DFT results

Formula, Symmetry, Case, Theory, Remark, Result
K2TlPO4, "Imm2, No. 44", "(100)-oriented surface, d_slab = 14.2 Å", PBEsol, -, surface IP 5.15 eV
SrMnSbO6, "P312, No. 149", T = 300 K, r²SCAN+U, -, lattice thermal conductivity along the a axis within a single 100 nm grain 2.6 W m-1 K-1; lattice thermal conductivity along the b axis within a single 100 nm grain 2.6 W m-1 K-1; grain-interior phonon thermal conductivity parallel to c at 100 nm grain size 1.9 W m-1 K-1
RhRu2Al3, "P4/mmm, No. 123", -, vdW-DF-C09, -, mean density of states in a window of roughly ±0.2 eV centred on EF 0.617 states/eV per atom
amorphous In58Sn42 oxide, -, -, r2SCAN, a learned potential made the glass, low-frequency dielectric constant 15.466
Sc7In, "Fm-3m, No. 225", -, r2SCAN, -, NN Sc–In separation 3.25 Å; Sc–Sc nearest-neighbor distance 3.25 Å
WFeNi2, "I4/mmm, No. 139", -, r2SCAN, -, ratio of absorption cross-section to particle volume for a small sphere suspended in water at wavelengths of 400 to 700 nm 7.9 μm²/μm³; ratio of absorption cross-section to particle volume for a small sphere suspended in water at wavelengths of 700 to 1350 nm 4.1 μm²/μm³
1T-ZrTe2, -, "Zr-site Ag, 1 out of 9", r²SCAN+rVV10, -, energy of substitution 4.30 eV
CeCo4B4, "P4_2/nmc, No. 137", -, r2SCAN, -, elastic tensor component C11 428 GPa; elastic tensor component C12 142 GPa; elastic tensor component C13 121 GPa; elastic tensor component C33 453 GPa; elastic tensor component C44 63.5 GPa; elastic tensor component C66 141 GPa
Y2CuGe4O12, P-1, -, r2SCAN, -, NN Ge–O separation 1.73 Å; NN Cu–O separation 1.95 Å; NN Y–O separation 2.25 Å
"crystalline Mo3VN4–ZrO2 interface, interfacial oxygen 4.5 nm⁻²", -, -, r2SCAN, a learned potential made the glass; this method failed its lab check, effective work function (EWF) 4.964 eV
VMoIrPt, Pmmm, -, r2SCAN, -, rigidity modulus 170 GPa; elastic modulus (E) 429 GPa; Poisson's ratio 0.26; ρ_calc 15.4 g/cm3; bulk modulus 299 GPa; universal elastic anisotropy index 0.71
CoPt6Cu, Fm-3m, -, r2SCAN, -, reflectivity at 450 nm 67 %; reflectivity at 550 nm 70 %; reflectivity at 633 nm 73 %; reflectivity at 650 nm 74 %